| Formula | Space group | Method | Result |
|---|---|---|---|
| monoclinic Al4InSb5 | Cm, No. 8 | r2SCAN meta-GGA | volume of the conventional unit cell 610.0 Å³; number of formula units Z 2 |
| rhombohedral Zn3Cd2Mg2Se7 | R3m, No. 160 | RPBE | volume of the conventional unit cell (hexagonal axes) 1148 Å³; number of atoms in the cell 42 |
| rhombohedral Mg17YCa | R3m, No. 160 | r2SCAN meta-GGA | volume of the conventional unit cell (hexagonal axes, Z = 3) 1390 Å³ |
| monoclinic In2Li2SiS6 | Cc, No. 9 | optB86b-vdW | volume of the conventional unit cell (44 atoms) 961.4 Å³ |